Simulation summary

HSE06 predicts that Sr3Zr2PbO9 (space group P-3m1) has a unit cell volume of 216.2 Å³ and a number of formula units Z of 1.
r2SCAN+U predicts that potassium tetrafluorocuprate(II) (space group Cmce) has a unit cell volume of 433.2 Å³ and a number of formula units Z of 4.
r2SCAN+rVV10 predicts that gray elemental selenium has a unit cell volume of 80.48 Å³, a number of atoms in the cell of 3 and a volume per atom of 26.83 Å³.
PBEsol predicts that K2TiWO6 (space group P4/mmm) has a unit cell volume of 120.2 Å³, a number of atoms in the cell of 10 and a volume per atom of 12.02 Å³.
GFN1-xTB (tight binding) gives elemental tin (space group Ia-3) a unit cell volume (16 atoms) of 479.7 Å³.
SOGGA predicts that Ag2CdSiSe3Te (space group Cm) has a unit cell volume (Z = 2) of 414.2 Å³.
r2SCAN gives Hf3NiCu2 (space group Cmmm) a unit cell volume of 196.4 Å³, a number of atoms in the cell of 12 and a volume per atom of 16.37 Å³.
PBEsol gives Cd3HgS2Se2 (space group R3m) a unit cell volume (hexagonal axes, 24 atoms) of 636.8 Å³ and a volume per atom of 26.53 Å³.
r2SCAN gives CsRb2LaI6 (space group R3) a unit cell volume (hexagonal axes) of 1699 Å³ and a number of atoms in the cell of 30.
AM05 predicts that TiMo3 (space group P4/mmm) has a unit cell volume (Z = 1) of 60.65 Å³.
r2SCAN predicts that In3Al6B2C (space group C2/m) has a unit cell volume (24 atoms) of 421.3 Å³ and a volume per atom of 17.55 Å³.
r2SCAN+U predicts that AgAuV2O6 (space group C2/c) has a unit cell volume (Z = 4) of 594.8 Å³.
HSE06 gives Sc3Ni2Hg (space group P4/mmm) a unit cell volume (Z = 1) of 105.6 Å³.
HSE06 predicts that HfCu4Pt (space group F-43m) has a unit cell volume (Z = 4) of 323.7 Å³ and a volume per atom of 13.49 Å³.
BEEF-vdW predicts that ZrV2S (space group Cmcm) has a unit cell volume of 237.9 Å³, a number of atoms in the cell of 16 and a volume per atom of 14.87 Å³.
r2SCAN predicts that In3Ga3PSb5 (space group Pmm2) has a unit cell volume of 292.7 Å³ and a number of formula units Z of 1.
r2SCAN gives RbAgSi2 (space group P4/mmm) a unit cell volume (Z = 1) of 185.7 Å³.
r2SCAN gives Cd3Hg2SeTe4 (space group I-4m2) a unit cell volume of 682.5 Å³, a number of atoms in the cell of 20 and a volume per atom of 34.12 Å³.
CHGNet 0.3.0 (machine-learned potential) predicts that HgGaSn2O6 (space group R3) has a unit cell volume (hexagonal axes) of 381.7 Å³ and a number of atoms in the cell of 30.
SevenNet-0 (machine-learned potential) predicts that Mg2Co3O8 (space group C2/m) has a unit cell volume of 260.6 Å³ and a number of atoms in the cell of 26.
r2SCAN gives Sn5SSe3Te (space group R3m) a unit cell volume (hexagonal axes) of 846.8 Å³ and a number of formula units Z of 3.
PBEsol predicts that Ba2AgP (space group R3m) has a unit cell volume (hexagonal axes, Z = 3) of 436.3 Å³.
vdW-DF-cx gives MgZnS2 (space group I-42d) a unit cell volume of 346.3 Å³, a number of formula units Z of 4 and a volume per atom of 21.64 Å³.
PET-OMat-S (machine-learned potential) predicts that Hf2NbCN2 (space group I4mm) has a unit cell volume of 140.9 Å³ and a number of formula units Z of 2.